Computed values

With r²SCAN, we obtain for cubic SrKB12 [Fm-3m] a plasma frequency of 3.73 eV, a rms Fermi velocity of 7.09 ×10⁵ m/s and a resistivity times mean free path of 25.2 ×10⁻¹⁶ Ω m².

With r2SCAN+rVV10 shifted to the HSE06 gap, we obtain for rhombohedral Ce3Rb4S8 [R-3m] a calculated onset above band gap of 0.13 eV, an onset of direct absorption at 10 per μm of 2.56 eV, a direct absorption at 589 nm of 1.4 per μm and an efficiency of an ideal solar cell 0.5 μm thick by direct absorption of 19.5 %.

Calculations on Fe3InAl2 [P4/mmm] with PET-OMat-S (machine-learned potential) yield a lowest optical phonon at the zone centre (negative if imaginary) of 93.05 cm⁻¹.

With r2SCAN+rVV10 with HSE06 band edges, we obtain for the Te vacancy in monoclinic InAgTeS [Cc] (in the growth limit that most favours this defect) a formation energy with Fermi level in mid gap of 1.64 eV.

Calculations on ScFeC2 [Amm2] (-0.8% biaxial strain in the (001) plane) with HISS yield a magnetic moment of 0.4 μB/atom.

Calculations on tetragonal CuBaSbH [P4/nmm] with r2SCAN+rVV10 yield a volume of 22 Å³/atom.

Calculations on FeGeOSe [P212121] with r²SCAN yield a calculated least direct gap of 0.86 eV.

Calculations on Ta6RhPd [Pm-3] with r²SCAN yield a states at the Fermi level of 0.63 per eV per atom.